Calculated properties

| compound | symmetry | system | method | remark | result |
|---|---|---|---|---|---|
| alpha-quartz SiO2 | - | C at the O position neighboring Mg at the Si position | HSE06 | C_O–Mg_Si(-4) may not be converged | total spin moment for q = -4 0 μB |
| wurtzite AlN | P63mc | Ca on Al's site next to Li on Al's site | HSE06 | the host may rearrange around Ca_Al–Li_Al(+2) | total spin moment for q = +2 3 μB |
| β-Ga2O3 | - | Be at the Ga position neighboring Ca at the Ga position | HSE06 | the host may rearrange around Be_Ga–Ca_Ga(+1) | total spin moment for q = +1 1 μB |
| zinc-blende GaAs | - | Cu at the Ga position neighboring a Ga-on-As antisite | HSE06 | Cu_Ga–Ga_As can rearrange into a lower defect; another spin is within 0.1 eV | total spin moment for q = 0 0 μB |
| HfSiO4 | I41/amd | Al on Si's site next to La on Hf's site | HSE06 | Al_Si–La_Hf can rearrange into a lower defect | total spin moment for q = -1 1 μB |
| α-Al2O3 | R-3c | C on Al's site next to Ca on Al's site | HSE06 | the host may rearrange around C_Al–Ca_Al(+2) | total spin moment for q = +2 2 μB |
| InGaZnO4 | P2/m | Mg at the Zn position neighboring an O monovacancy, alloy in an ordered configuration | HSE06 | - | total spin moment for q = +2 0 μB; total spin moment for q = 0 0 μB |
| 4H-SiC | - | Ge at the Si position neighboring O at the C position | HSE06 | - | total spin moment for q = +2 0 μB; total spin moment for q = +1 1 μB; total spin moment for q = 0 0 μB |
| B4 ZnO | - | Na at the Zn position neighboring a Zn monovacancy | HSE06 | the host may rearrange around Na_Zn–v_Zn(0) | total spin moment for q = 0 1 μB |
| monoclinic HfO2 | P21/c | Si at the Hf position neighboring Ta at the Hf position | HSE06 | - | total spin moment for q = +2 1 μB; total spin moment for q = +1 0 μB; total spin moment for q = 0 1 μB; total spin moment for q = -1 0 μB |
| bixbyite In2O3 | - | F at the O position neighboring an O monovacancy | HSE06 | - | total spin moment for q = +3 0 μB; total spin moment for q = +2 1 μB; total spin moment for q = +1 0 μB |
| monoclinic ZrO2 | P21/c | Ca at the Zr position neighboring Si at the Zr position | HSE06 | some electrons of Ca_Zr–Si_Zr(-3) may be the host's own | total spin moment for q = -3 1 μB |
| MgO | Fm-3m | B at the Mg position | HSE06 | - | total spin moment for q = +1 0 μB; total spin moment for q = 0 1 μB; total spin moment for q = -1 0 μB |
| diamond-cubic Ge | Fd-3m | substitutional C atom neighboring a substitutional Sb atom | HSE06 | - | total spin moment for q = +1 0 μB |